According to DFT-LDA, NiCo2Ge2 (space group P-6m2) (remark: not the ground state) has a net spin moment of 0.2 μB per atom.